DFT results

CaIn2P2 [P6_3/mmc] | r²SCAN+rVV10 | unit cell volume (Z = 2) 245.1 Å³
Ti3S4Te2 [P-3m1] | rev-vdW-DF2 | unit cell volume 192.8 Å³ | number of atoms in the cell 9 | volume per atom 21.42 Å³
Pb4ZnS3Se2 [I4mm] | r²SCAN | unit cell volume 526.5 Å³ | number of atoms in the cell 20
Ti5GeSi2 [Cmcm] | r²SCAN | unit cell volume 497.9 Å³ | number of formula units Z 4
Zn2CdTe3 [Cmc2_1] | bond-order (force field) | unit cell volume 705.7 Å³ | number of atoms in the cell 24
MnPt2 [Immm] | HSE (remark: not the ground state) | unit cell volume (6 atoms) 92.26 Å³ | volume per atom 15.38 Å³
Na2H4InO4I [P4/nmm] | SevenNet-l3i5+D3(BJ) (machine-learned potential) | unit cell volume 341.1 Å³ | number of formula units Z 2 | volume per atom 14.21 Å³
Fe6CoAl [Cmmm] | r²SCAN | unit cell volume (64 atoms) 760.3 Å³
B3 magnesium selenide | LDA | unit cell volume 202.6 Å³ | number of formula units Z 4
gallium antimonate (GaSbO4) [C2/m] | r²SCAN | unit cell volume 298.7 Å³ | number of atoms in the cell 24
NaLi2PSe4 [I-42m] | r²SCAN | unit cell volume (16 atoms) 373.9 Å³
Cr3AlN [Pm-3m] | LDA | unit cell volume 52.67 Å³ | number of formula units Z 1
Cs2BaHg2S4 [C2/m] | r²SCAN | unit cell volume (18 atoms) 585.8 Å³ | volume per atom 32.55 Å³
C14H18N4O2 [P-1] | r²SCAN+rVV10 | unit cell volume 674.1 Å³ | number of atoms in the cell 76
TiZr2 [P6/mmm] | r²SCAN | unit cell volume (Z = 1) 62.32 Å³
ScNbFeAl3 [R-3m] | r²SCAN | unit cell volume (hexagonal axes) 577.1 Å³ | number of formula units Z 6 | volume per atom 16.03 Å³
CdIn2GeN4 [I-42m] | LDA | unit cell volume (Z = 2) 220.2 Å³
BaSeCl [Immm] | GGA-PBEsol | unit cell volume (Z = 4) 391.0 Å³
V2CrS6 [P-31m] | r²SCAN+rVV10 | unit cell volume 159.2 Å³ | number of formula units Z 1
K4AlTaCl12 [R-3m] | MACE-MPA-0 (machine-learned potential) (remark: doubtful: it relaxed to a cell whose proportions differ from the given one's by over 8%) | unit cell volume (hexagonal axes) 1668 Å³ | number of atoms in the cell 54
YScCO [R-3m] | GGA-PBEsol | unit cell volume (hexagonal axes, 24 atoms) 363.1 Å³ | volume per atom 15.13 Å³
NbSnS3Se [Cm] | rVV10 | unit cell volume (Z = 4) 573.9 Å³ | volume per atom 23.91 Å³
Cd4GeSi3SbAs7 [P1] | r²SCAN+rVV10 | unit cell volume (16 atoms) 395.0 Å³ | volume per atom 24.69 Å³
MnRuO4 [I4_1md] | r²SCAN | unit cell volume 237.4 Å³ | number of atoms in the cell 24 | volume per atom 9.890 Å³
AuGaTeSe [Cc] | r²SCAN+rVV10 | unit cell volume (Z = 4) 424.5 Å³
MgIn2GeN4 [I-42m] | TM | unit cell volume 217.7 Å³ | number of formula units Z 2
IrCu [P4/nmm] | r²SCAN | unit cell volume 51.85 Å³ | number of formula units Z 2
LiNaNb2O6 [Pmm2] | r²SCAN | unit cell volume (10 atoms) 125.4 Å³ | volume per atom 12.54 Å³
PtIrGe2 [Pmc21] | vdW-DF2 | unit cell volume 147.7 Å³ | number of formula units Z 2 | volume per atom 18.46 Å³
YPd2Si2 [I4/mmm] | GGA-PBE | unit cell volume 172.6 Å³ | number of atoms in the cell 10
TaTi2AlB8 [P6/mmm] | AM05 | unit cell volume (12 atoms) 102.8 Å³ | volume per atom 8.566 Å³
SrAu2BiF8 [P-1] | SevenNet-l3i5 (machine-learned potential) | unit cell volume 206.9 Å³ | number of formula units Z 1 | volume per atom 17.25 Å³